Q: What does r²SCAN+rVV10 give for Cs2S2 (space group Immm, #71)?
A: The volume of the unit cell (8 atoms) is 331.8 Å³.

Task: estimate the MACE-MPA-0 (machine-learned potential) result for PdBi (space group Fm-3m).
Answer: volume of the unit cell 187.2 Å³ and number of atoms in the cell 8

Q: What does PBEsol give for Ag2AlBS4 (space group I-4, #82)?
A: The volume of the unit cell (Z = 2) is 290.0 Å³ and the volume per atom is 18.13 Å³.

Q: What does vdW-DF3-opt2 give for wurtzite MgTe?
A: The volume of the unit cell is 135.3 Å³ and the number of atoms in the cell is 4.

Task: estimate the mBEEF result for Be2Ge2P3As (space group C2).
Answer: volume of the unit cell 285.8 Å³, number of atoms in the cell 16 and volume per atom 17.86 Å³

Task: estimate the PBEsol result for Sr2LuBiO6 (space group C2/m, #12).
Answer: volume of the unit cell 290.2 Å³ and number of atoms in the cell 20

Task: estimate the HSE03 result for AgAl (space group Pm-3m, #221).
Answer: volume of the unit cell (Z = 1) 33.76 Å³

Q: What does HSEsol give for matlockite-type PbBrF?
A: The volume of the unit cell is 129.5 Å³ and the number of formula units Z is 2.

Task: estimate the PBEsol result for Hf4WC2N3 (space group I4mm, #107).
Answer: volume of the unit cell (20 atoms) 226.5 Å³

Task: estimate the r2SCAN result for Y4GaAs5 (space group Imm2, #44).
Answer: volume of the unit cell (20 atoms) 627.0 Å³ and volume per atom 31.35 Å³

Task: estimate the PBE result for wurtz-stannite Cu2MgSiS4.
Answer: volume of the unit cell (Z = 2) 305.3 Å³

Q: What does PBEsol give for Ga4N3P (space group Cm)?
A: The volume of the unit cell is 213.5 Å³ and the number of formula units Z is 2.

Task: estimate the LDA result for CdGeSe2 (space group P4mm, #99).
Answer: volume of the unit cell 85.97 Å³ and number of atoms in the cell 4

Task: estimate the r2SCAN result for ordered Sn0.25Ge0.25Si0.5O2 (space group Pmmm, #47).
Answer: volume of the unit cell (12 atoms) 111.9 Å³ and volume per atom 9.323 Å³

Task: estimate the LDA result for simple cubic Bi (space group Pm-3m).
Answer: volume of the unit cell (1 atom) 32.79 Å³ and volume per atom 32.79 Å³

Q: What does r2SCAN give for CePd2BiSb (space group P4/nmm, #129)?
A: The volume of the unit cell is 237.5 Å³, the number of atoms in the cell is 10 and the volume per atom is 23.75 Å³.

Task: estimate the SevenNet-l3i5 (machine-learned potential) result for Lu2Sc2N2O3 (space group Cm, #8).
Answer: volume of the unit cell (Z = 2) 246.4 Å³ and volume per atom 13.69 Å³

Q: What does r²SCAN+rVV10 give for Cu2GaAl3P2Se4 (space group C2, #5)?
A: The volume of the unit cell is 505.2 Å³ and the number of formula units Z is 2.

Task: estimate the vdW-DF-cx result for Pb3ZrTi2O9 (space group P-3m1, #164).
Answer: volume of the unit cell 193.6 Å³ and number of formula units Z 1

Task: estimate the LDA result for MoGeO2 (space group C2/m).
Answer: volume of the unit cell 91.46 Å³, number of formula units Z 2 and volume per atom 11.43 Å³

Task: estimate the PBEsol result for Mo2RuNi (space group Cmmm, #65).
Answer: volume of the unit cell (Z = 2) 108.8 Å³

Task: estimate the r2SCAN result for HgTi(AsO4)2 (space group C2/m, #12).
Answer: volume of the unit cell (24 atoms) 345.8 Å³ and volume per atom 14.41 Å³

Q: What does PBEsol give for In2Se5 (space group I4/m, #87)?
A: The volume of the unit cell is 372.3 Å³ and the number of atoms in the cell is 14.

Q: What does r2SCAN give for Lu2Zn2O5 (space group P63/mmc, #194)?
A: The volume of the unit cell is 242.3 Å³ and the number of atoms in the cell is 18.

Q: What does r2SCAN give for PtCu7 (space group Fm-3m, #225)?
A: The volume of the unit cell is 385.0 Å³, the number of formula units Z is 4 and the volume per atom is 12.03 Å³.

Task: estimate the r2SCAN result for IrCu3 (space group Pm-3m, #221).
Answer: volume of the unit cell (Z = 1) 48.92 Å³

Q: What does r2SCAN give for Sr2SnBiO6 (space group Fm-3m, #225)?
A: The volume of the unit cell (Z = 4) is 594.3 Å³ and the volume per atom is 14.86 Å³.

Q: What does LDA give for Nb2O5 (space group I4/mmm, #139)?
A: The volume of the unit cell (Z = 2) is 258.6 Å³.

Task: estimate the LDA result for Hg2NF (space group R3m, #160).
Answer: volume of the unit cell (hexagonal axes) 212.0 Å³, number of atoms in the cell 12 and volume per atom 17.67 Å³

Task: estimate the revTPSS result for beta-tin Ge (space group I41/amd, #141).
Answer: volume of the unit cell (4 atoms) 70.72 Å³

Q: What does r2SCAN give for CsAsTe2 (space group R3m, #160)?
A: The volume of the unit cell (hexagonal axes) is 431.4 Å³ and the number of atoms in the cell is 12.

Task: estimate the PET-OMAD-S (machine-learned potential) result for ordered In0.25Ga0.25Al0.5Sb (space group Pm, #6).
Answer: volume of the unit cell 242.0 Å³ and number of atoms in the cell 8